DFT results

At the r2SCAN level, Li2PtF6 [P42/mnm] (remark: without LO-TO splitting) shows a highest optical phonon frequency at Γ of 629 1/cm.
According to HSE06, Ba5OS4 [R-3m] has a computed lowest direct bandgap of 3.19 eV.